Computed values

NbMn3B2 (P6/mmm) | r2SCAN + SOC | Nb orbital magnetic moment (spin quantization axis along c) -0.010 μ_B
C12H12FeO6 (P2_1/c) | r2SCAN + SOC | m_orb(Fe) for M ∥ [−0.89 0 1] 0.043 μ_B | m_orb(Fe) for M ∥ b 0.032 μ_B
Al2CrO5 (Cmcm) | r2SCAN + SOC | Cr orbital magnetic moment (spin quantization axis along c) -0.031 μ_B | m_orb(Cr) for M ∥ [1 0.01 0] -0.031 μ_B
TiV5Ga2 (P-4m2) | r2SCAN + SOC | Ti orbital magnetic moment (spin quantization axis along [1 −1 0]) 0.002 μ_B
NiPd6Sb (C2/m) | r2SCAN + SOC | m_orb(Ni) for M ∥ b 0.073 μ_B
Na2LiRhO4 (P2/m) | r2SCAN + SOC | m_orb(Rh) for M ∥ b 0.037 μ_B